Free holes in CaAs (No. 189) was studied in HSE06 with spin–orbit coupling, where its Seebeck coefficient at 300 K (doping 1e+18 per cm³) equals 383 μV/K, its Seebeck coefficient at 300 K (doping 1e+19 per cm³) equals 202 μV/K, its Seebeck coefficient at 300 K (doping 1e+20 per cm³) equals 70 μV/K and its Seebeck coefficient at 300 K (doping 1e+21 per cm³) equals 28 μV/K.